Crystal; Space group; System; Theory; ω at 50% κ_ph accumulation [cm⁻¹]; ω at 90% κ_ph accumulation [cm⁻¹]
Mg3In2Se6; R3; at 300 K; r2SCAN+rVV10; 28; 73
matlockite-type BaClF; P4/nmm; temperature: 300 K; r2SCAN; 53; 132